1. Mg4PdSn [I422]: rMS-RPBEl enthalpy of formation -0.3 eV atom⁻¹
2. BaMg4Ga2 [Cmmm, No. 65]: r²SCAN interband contribution to ε_2 at 0.5 eV 49, interband contribution to ε_2 at 0.75 eV 37, interband contribution to ε_2 at 1 eV 27, interband contribution to ε_2 at 1.25 eV 26, interband contribution to ε_2 at 1.5 eV 23, interband contribution to ε_2 at 2 eV 21
3. Sr2MgWO6 [Fm-3m]: r²SCAN highest-frequency O NQR line 0.060 MHz
4. In2AlSb3 [I-4m2], interstitial In, in the growth that favours it most: r²SCAN+rVV10 with HSE06 band edges (remark: further charges may be stable) formation energy with the Fermi level at midgap 1.89 eV